Task: estimate the PBEsol result for Ag2ZnSiTe4 (I-4, #82).
Answer: cell volume (Z = 2) 463.5 Å³

Q: What does r2SCAN+rVV10 give for Sm3AlO6 (R-3, #148)?
A: The cell volume (hexagonal axes) is 831.0 Å³ and the number of formula units Z is 6.

Q: What does r2SCAN give for Cd2B (P-3m1, #164)?
A: The cell volume (Z = 2) is 97.53 Å³.

Task: estimate the PBE result for TaNbB2 (Amm2, #38).
Answer: cell volume 91.75 Å³ and number of formula units Z 2

Q: What does WC give for CsAg2Cl3 (Immm)?
A: The cell volume is 326.4 Å³ and the number of formula units Z is 2.

Q: What does PBEsol give for PtB (I41/amd, #141)?
A: The cell volume is 170.9 Å³, the number of formula units Z is 8 and the volume per atom is 10.68 Å³.

Q: What does r2SCAN give for TmPtScO5 (C2/c, #15)?
A: The cell volume (64 atoms) is 757.1 Å³.

Q: What does HSE06 give for Pt2Pd2Hg (Immm, #71)?
A: The cell volume is 159.7 Å³ and the number of formula units Z is 2.